Calculated properties

Mg3RhCu2 (space group P4/mmm); PET-OMAD-S (machine-learned potential); cell volume V (Z = 1) 89.61 Å³; volume per atom 14.94 Å³
Fe2PtPd (space group Pmmm); MACE-MPA-0 (machine-learned potential); cell volume V 56.29 Å³; number of atoms in the cell 4; volume per atom 14.07 Å³